DFT results

monoclinic F8 Fe1 Mn3 (P2/m) by AM05 -> unit cell volume 149.1 Å³, number of formula units Z 1, volume per atom 12.43 Å³
Heusler TiRu2Al (Fm-3m) by BLYP -> unit cell volume 234.6 Å³, number of atoms in the cell 16
monoclinic Be1 Li1 N1 (P21/c) by r²SCAN -> unit cell volume (Z = 4) 94.92 Å³
rhombohedral Al3 Ni2 (R-3m) by EAM (force field) (remark: doubtful: it relaxed to a cell whose proportions differ from the given one's by over 8%) -> unit cell volume (hexagonal axes) 216.6 Å³, number of formula units Z 3
orthorhombic Sn1 Te1 (Pnma) by r2SCAN+rVV10 -> unit cell volume 259.1 Å³, number of atoms in the cell 8, volume per atom 32.39 Å³
orthorhombic Mn1 V11 (Immm) by r²SCAN -> unit cell volume (Z = 2) 310.8 Å³, volume per atom 12.95 Å³
cotunnite (PbCl2) (Pnma) by LDA -> unit cell volume (12 atoms) 290.6 Å³, volume per atom 24.22 Å³
cubic Ge23 Hg3 (Pm-3n) by r2SCAN+rVV10 -> unit cell volume (52 atoms) 1185 Å³, volume per atom 22.78 Å³
tetragonal Ge4 Ir1 La2 Pd3 (P-4m2) by r²SCAN -> unit cell volume 193.0 Å³, number of atoms in the cell 10
trigonal Cu2 Ga1 O4 Sc1 (P-3m1) by LDA -> unit cell volume 91.90 Å³, number of atoms in the cell 8
SrRh2As2 (I4/mmm) by AM05 -> unit cell volume (Z = 2) 193.0 Å³
trigonal Al1 Rh1 (P3m1) by MACE-MPA-0 (machine-learned potential) -> unit cell volume 58.33 Å³, number of atoms in the cell 4
Ti3SiC2 (P63/mmc) by rev-vdW-DF2 -> unit cell volume 143.4 Å³, number of atoms in the cell 12, volume per atom 11.95 Å³
orthorhombic Hf1 O2 Sc2 (Immm) by HSE06 -> unit cell volume (10 atoms) 135.4 Å³
cubic Cd1 Pd1 Y1 (F-43m) by LDA -> unit cell volume (Z = 4) 271.7 Å³, volume per atom 22.64 Å³
rhombohedral I6 Mn1 Pt1 (R-3) by r2SCAN+U -> unit cell volume (hexagonal axes, Z = 3) 823.0 Å³
orthorhombic Ba1 C1 O3 (Imm2) by HSE06 -> unit cell volume 161.8 Å³, number of formula units Z 2
monoclinic I7 Mn1 Tl4 (P21/m) by r2SCAN+U+rVV10 -> unit cell volume 994.8 Å³, number of formula units Z 2, volume per atom 41.45 Å³
tetragonal PtS by MACE-MPA-0 (machine-learned potential) -> unit cell volume 76.34 Å³, number of atoms in the cell 4, volume per atom 19.09 Å³
In3NPAs (P3m1) by GGA-PBE -> unit cell volume 142.3 Å³, number of formula units Z 1
hexagonal Laves phase ScOs2 by PET-MAD (a learned potential that was trained on r2SCAN), at its own relaxed structure and not DFT's -> unit cell volume (Z = 4) 197.6 Å³
orthorhombic Co1 La2 Rh1 (Amm2) by r²SCAN -> unit cell volume 193.0 Å³, number of atoms in the cell 8
tetragonal Cd1 H6 Pb2 (I4/mmm) by WC -> unit cell volume 220.2 Å³, number of atoms in the cell 18
hexagonal Ge2 Pt6 Si1 (P-62m) by r²SCAN -> unit cell volume 136.1 Å³, number of formula units Z 1